When FeNb2B2H [No. 127] is calculated with r2SCAN, the calculated density is 7.52 g/cm³, the energy relative to competing phases is 15 meV atom⁻¹, the cohesive energy per atom is 5.93 eV/atom and the DOS(E_F) is 0.27 per eV per atom.
When GaPN2O [No. 8] is calculated with PBEsol, the V/N is 11.8 A^3/atom.
When CuAu I is calculated with MACE-MPA-0 (machine-learned potential), the lowest optical-branch frequency at the BZ center (negative for an imaginary mode) is 138.2 cm^-1.
When Gd2AlGe2 [Immm] is calculated with r2SCAN, the max. atomic moment is 7.18 μ_B, the spontaneous magnetization is 1.58 T, the magnitude of the spin polarisation P at the Fermi energy is 37 % and the ferromagnetic stabilization energy relative to the lowest competing magnetic order is 6 meV per magnetic atom.
We ran r2SCAN+rVV10, against HSE06's band edges on interstitial hydrogen in caesium silver antimony chloride (Cs2AgSbCl6) [No. 166] and found that its donor depth below E_c is 1.51 eV, its acceptor transition level relative to the valence band maximum is 1.29 eV and its trap depth of the deepest defect level, relative to the nearest band edge is 1.29 eV.
When a 2D sheet of moly disulfide (MoS2) is calculated with HSE06, the ionization potential is 6.41 eV.
We ran r2SCAN+rVV10 on LiCd2AsI2 [I-4m2] and found that its electron Fröhlich coupling constant α is 0.78, its large electron polaron binding energy is 14.8 meV, its mode-averaged longitudinal polar-optical phonon energy is 19 meV and its static dielectric constant used in the polaron calculation is 8.5.
We ran revPBE on rock-salt strontium monoselenide ([110] axis strained uniaxially by -0.8%) and found that its harmonic mean of the directional hole effective masses is 0.453 m₀, its total energy per atom referenced to zero strain is 0.407 meV atom⁻¹ and its σ (uniaxial, tension positive) is -0.465 GPa.
When molybdenum diphosphide (MoP2) [No. 36] is calculated with r2SCAN+rVV10, the calculated density is 5.96 g/cm³, the energy relative to competing phases is -30 meV atom⁻¹, the cohesive energy per atom is 4.94 eV/atom and the DOS(E_F) is 0.17 per eV per atom.
When BaGe2I4 [No. 164] is calculated with r2SCAN+rVV10, the calculated density is 4.59 g/cm³, the energy relative to competing phases is 174 meV atom⁻¹, the cohesive energy per atom is 3.16 eV/atom and the DOS(E_F) is 0.06 per eV per atom.
We ran PBEsol on boron nitride (BN) [No. 216] (at 8 gigapascals) and found that its lattice constant a is 3.584 Å, its calculated density is 3.582 g/cm³, its average nearest-neighbour interatomic distance is 1.552 Å, its shortest bond length from B to its first coordination sphere is 1.552 Å, its longest center-to-vertex distance in the B coordination polyhedron is 1.552 Å and its volumetric change is -1.982 %. When BN (cubic (borazon), F-43m) at ambient pressure is measured, the density is 3.45 g/cm³ (single crystal). When BN (cubic, F-43m) at ambient pressure is measured, a = 3.616 Å (300 K).
We ran r2SCAN+rVV10 on Li6PdI8 [Fm-3m] and found that its V/N is 27.7 A^3/atom.